| Compound | Space group | Method | Result |
|---|---|---|---|
| TiSrO₃ | #74 | DFT-r2SCAN | unit cell volume (Z = 4) 238.3 Å³ |
| Sc2MnCo3 | Cmmm | PET-OMat-S (machine-learned potential) | volume of the conventional unit cell (Z = 2) 167.7 Å³; volume per atom 13.98 Å³ |